DFT results

r²SCAN predicts that tetragonal LaFeNi₈Ge₄ (I4/mcm, no. 140) has a maximum local magnetic moment of 2.82 μB, a saturation magnetisation μ_0M_s of 0.00 T, an absolute value of the spin polarization at EF of 0.00 % and an energy advantage of parallel spin alignment over the best alternative arrangement of -63 meV per magnetic atom.
r²SCAN gives hexagonal Sc₆AgPb (P6̄m2, no. 187) (remark: the magnetic order is undecided) a maximum local magnetic moment of 0.37 μB, a saturation magnetisation μ_0M_s of 0.18 T, an absolute value of the spin polarization at EF of 78 % and an energy advantage of parallel spin alignment over the best alternative arrangement of 1 meV per magnetic atom.